| compound | symmetry | functional | remark | result |
|---|---|---|---|---|
| luzonite-type InGa3P4 | P-43m | DFT-r2SCAN | - | total spin moment 0.00 μB per formula unit |
| SmRh2 | Fd-3m | vdW-DF2 | 4f moments left out | magnetic moment 0.00 μB per formula unit |
| rhombohedral thiazyl fluoride trimer | R-3 | HSE06+D3 | - | total magnetic moment 0.00 μB per formula unit |
| W3MoCr4 | P4/mmm | DFT-r2SCAN | - | net moment per formula unit 0.34 μB |
| orthorhombic iron sesquioxide | Pbcn | DFT-HSE06 | - | total magnetic moment per formula unit 0.00 μB |
| orthorhombic Fe2IrPtNi4 | Pmm2 | optB88-vdW | another spin order may be lower | net magnetic moment 8.82 μB per formula unit |
| triclinic CsRh(HF2)F4 | P-1 | DFT-r2SCAN | - | total magnetic moment 1.00 μB/formula unit |
| PrTeCl | P4/nmm | MS0 | other calculations of this phase find no net moment | total spin moment 2.02 μB/formula unit |
| PdAl5 | I4/mcm | DFT-r2SCAN | - | total spin moment 0.00 μB/formula unit |
| monoclinic NpSeO5 | P21/m | rVV10+U | other calculations of this phase find no net moment | magnetic moment 1.00 μB/formula unit |
| orthorhombic SrAlSbTe4 | Pmma | DFT-r2SCAN | - | magnetic moment 0.00 μB/formula unit |
| tetragonal WFe5Al4 | P4/mmm | DFT-r2SCAN | doubtful: it relaxed to a cell whose proportions differ from the given one's by over 8%; other calculations of this phase find no net moment | net magnetic moment 9.89 μB per formula unit |
| tetragonal TaZn2Ga | I4/mmm | DFT-r2SCAN | - | total magnetization per formula unit 0.00 Bohr magnetons |
| cubic trisodium niobate | I-43m | DFT-r2SCAN | - | total magnetic moment 0.00 μB per formula unit |
| tetragonal TiGe2O4 | P42/mbc | r2SCAN+U | - | total magnetization per formula unit 0.00 Bohr magnetons |
| UTaN2 | P-6m2 | DFT-r2SCAN | - | net magnetic moment 2.74 μB/formula unit |
| hexagonal Y5Sn3 | P63/mcm | B3LYP | - | total magnetic moment per formula unit 0.00 μB |
| orthorhombic GdRuO3 | Pnma | DFT-HSE06 | the magnetic order is undecided | total spin moment 0.00 μB/formula unit |
| rhombohedral Eu3Sn2Se2Te3 | R3m | DFT-HSE06 | another spin order may be lower | magnetic moment per formula unit 21.0 μB |
| rhombohedral Ge2As2Te5 | R3m | rev-vdW-DF2 | - | total magnetic moment 0.00 μB per formula unit |
| rhombohedral CsErTe2 | R-3m | DFT-HSE06 | not the ground state | total magnetic moment 3.0 μB/formula unit |
| tetragonal KAu4Sn2 | I4/mcm | DFT-PBE | - | net magnetic moment 0.00 μB/formula unit |
| orthorhombic ReAsSe | Pmn21 | r2SCAN+rVV10 | - | net moment 0.00 μB/formula unit |
| trigonal Hg2W3MoSe6S2 | P-3m1 | r2SCAN+rVV10 | - | magnetic moment 0.00 μB/formula unit |